Simulation summary

| Compound | Symmetry | Method | Cell volume V [Å³] | Number of atoms in the cell |
|---|---|---|---|---|
| S5O4 | P1 | rev-vdW-DF2 | 151.7 | 9 |